| Crystal | Space group | Method | Remark | Result |
|---|---|---|---|---|
| Li(C$_2$H$_3$N)(BF$_4$) | P2$_1$/c, monoclinic | r²SCAN | - | cell volume (48 atoms) 553.9 Å³ |
| Ag2CaNI | P4/mmm | optB86b-vdW | doubtful | cell volume (5 atoms) 100.2 Å³ |
| orthorhombic beryllium silicon nitride | Pna2$_1$, orthorhombic | revTPSS | - | cell volume 134.6 Å³; number of atoms in the cell 16 |
| YCoIrB$_2$ | I$\bar{4}$m2, tetragonal | r²SCAN | - | cell volume 129.8 Å³; number of atoms in the cell 10; volume per atom 12.98 Å³ |
| Sb$_3$AsTe$_3$ | R3m, rhombohedral | r2SCAN+rVV10 | - | cell volume (hexagonal axes, Z = 3) 636.9 Å³ |
| MoB$_2$ (molybdenum diboride) | P6$_3$/mmc, hexagonal | PET-OMAD-S (machine-learned potential) | - | cell volume (Z = 2) 55.87 Å³; volume per atom 9.312 Å³ |
| Zr$_4$Cd | I4/mmm, tetragonal | MACE-MPA-0 (machine-learned potential) | - | cell volume (Z = 2) 227.8 Å³ |
| L12-ordered Fe$_3$Pt | - | revPBE | - | cell volume 53.36 Å³; number of atoms in the cell 4; volume per atom 13.34 Å³ |
| ZnAl$_5$ | P$\bar{1}$, triclinic | MS-B86bl | - | cell volume (Z = 1) 97.28 Å³; volume per atom 16.21 Å³ |
| CsBr2F | P4/mmm | r2SCAN+rVV10 | - | cell volume (Z = 1) 128.5 Å³; volume per atom 32.13 Å³ |
| Na$_6$PbO$_5$ | I4mm, tetragonal | PET-OMAD-S+D3(BJ) (machine-learned potential) | - | cell volume (Z = 2) 321.2 Å³ |
| Sr$_3$Cu$_2$Fe$_2$O$_5$S$_2$ | I4/mmm, tetragonal | r²SCAN | - | cell volume 402.9 Å³; number of formula units Z 2 |
| Na$_5$ClBr$_4$ | I4/mmm, tetragonal | SevenNet-0 (machine-learned potential) | - | cell volume 532.2 Å³; number of formula units Z 2; volume per atom 26.61 Å³ |
| TaNbP2 | P3m1 | PBE | - | cell volume (4 atoms) 78.69 Å³ |
| Ta$_3$Os$_3$SiB$_2$ | P$\bar{6}$2m, hexagonal | r²SCAN | - | cell volume 236.3 Å³; number of atoms in the cell 18 |
| Lu$_2$ThO$_4$F$_2$ | P$\bar{3}$m1, trigonal | r²SCAN | - | cell volume (9 atoms) 119.9 Å³ |
| K$_2$Li$_2$SeTe | P4mm, tetragonal | r²SCAN | - | cell volume 163.0 Å³; number of formula units Z 1 |
| TaNbTe$_8$ | P422, tetragonal | PET-OMat-S (machine-learned potential) | - | cell volume (10 atoms) 300.3 Å³ |
| CdS | R3m | Stillinger-Weber (force field) | - | cell volume (hexagonal axes, 18 atoms) 446.9 Å³ |
| BaGeF$_6$ (barium hexafluorogermanate) | R$\bar{3}$m, rhombohedral | r2SCAN+U | - | cell volume (hexagonal axes, Z = 3) 331.7 Å³; volume per atom 13.82 Å³ |
| YIn$_4$N$_5$ | Immm, orthorhombic | PET-OMAD-S (machine-learned potential) | - | cell volume 258.9 Å³; number of formula units Z 2 |
| Nb$_3$AlC | Pm$\bar{3}$m, cubic | optB88-vdW | - | cell volume (5 atoms) 80.15 Å³ |
| SnTi2O6 | C2 | PBEsol | - | cell volume (Z = 2) 337.7 Å³ |
| HfPd2Se6 | C2/m | r2SCAN+rVV10 | - | cell volume (18 atoms) 417.3 Å³ |